When AlTe [P63/mmc] is calculated with r²SCAN, the electron-phonon coupling λ with 0.1 electrons per atom in r2SCAN is 0.85, the logarithmic mean energy of the phonons that couple with 0.1 electrons per atom in r2SCAN is 10.2 meV, the superconducting temperature by anisotropic theory with 0.1 electrons per atom in r2SCAN is 5.8 K and the superconducting temperature with 0.1 electrons per atom in r2SCAN is 5.8 K.

When In$_{3}$GaSb$_{4}$ [P$\bar{4}$3m] is calculated with r²SCAN, the electron-phonon coupling λ with 0.1 electrons per atom in r2SCAN is 0.73, the logarithmic mean energy of the phonons that couple with 0.1 electrons per atom in r2SCAN is 5.3 meV, the superconducting temperature by anisotropic theory with 0.1 electrons per atom in r2SCAN is 2.2 K and the superconducting temperature with 0.1 electrons per atom in r2SCAN is 2.1 K.